Simulation summary

At the DFT-PBE level, ordered ZnS₀.₅Te₀.₅ (space group R3m) (biaxially strained by +0.75% in the (0001) plane) shows an E_strained − E_unstrained of 1.074 meV/atom and a mean biaxial stress (tension positive) of 0.871 GPa. At the rigid-ion Morse (force field) level, cuprite cuprous oxide (biaxially strained by -0.5% in the (001) plane) shows an E_strained − E_unstrained of -0.051 meV/atom and a mean biaxial stress (tension positive) of 0.123 GPa. At the DFT-r2SCAN level, zinc-blende gallium antimonide (space group F4̄3m) (biaxially strained by -2.4% in the (001) plane) shows an E_strained − E_unstrained of 9.744 meV/atom and a mean biaxial stress (tension positive) of -2.366 GPa. According to DFT-PBE, ordered Ge₀.₂₅Si₀.₇₅ (space group P3m1) (biaxially strained by -1% in the (0001) plane) has an E_strained − E_unstrained of 2.814 meV/atom and a mean biaxial stress (tension positive) of -2.126 GPa. At the Vashishta (force field) level, zinc-blende indium phosphide (space group F4̄3m) ([111] axis strained by -1.5%, remaining dimensions unchanged) shows an E_strained − E_unstrained of 2.188 meV/atom and a uniaxial stress (tension positive) of -1.857 GPa. According to PET-MAD-S 1.6 (machine-learned potential), Ag₂InSn (space group P3m1) (biaxially strained by -1.6% in the (0001) plane) has an E_strained − E_unstrained of 2.867 meV/atom and a mean biaxial stress (tension positive) of -1.373 GPa. At the MEAM (force field) level, Fe₃Co₂Ni (space group P4/mmm) (biaxially strained by -2.4% in the (001) plane) shows an E_strained − E_unstrained of 2.963 meV/atom and a mean biaxial stress (tension positive) of -1.408 GPa. At the DFT (LDA) level, ordered Si₀.₅Ge₀.₅ (space group P6̄m2) (biaxially strained by +0.8% in the (101̄0) plane) shows an E_strained − E_unstrained of 1.631 meV/atom and a mean biaxial stress (tension positive) of 1.535 GPa. According to DFT (LDA), LiAlSi (space group F4̄3m) (+2% biaxial strain parallel to (110), zero out-of-plane strain) has an E_strained − E_unstrained of 7.115 meV/atom and a mean biaxial stress (tension positive) of 3.236 GPa. At the DFT-PBEsol level, HfSiC₂ (space group P4̄m2) (-2% axial strain in the [100] direction) shows an E_strained − E_unstrained of 4.467 meV/atom and a uniaxial stress (tension positive) of -5.667 GPa. According to DFT-PBE, tetragonal silicon disulfide (-4.5% biaxial strain parallel to (001), zero out-of-plane strain) has an E_strained − E_unstrained of 16.41 meV/atom and a mean biaxial stress (tension positive) of -2.626 GPa. At the PBEsol+D3 level, K3AuO (space group Pm-3m) (-1.5% biaxial strain in the (001) plane, other dimensions held) shows an E_strained − E_unstrained of 2.354 meV/atom and a mean biaxial stress (tension positive) of -0.999 GPa.